DFT results

Task: estimate the hybrid DFT (HSE06) result for C16H40CuN14 (I4/m).
Answer: largest absolute integrated magnetization in any Cu atomic sphere 0.62 Bohr magnetons

Task: estimate the hybrid DFT (HSE06) result for CrTl2F6 (P-3m1).
Answer: largest absolute integrated magnetization in any Cr atomic sphere 1.66 Bohr magnetons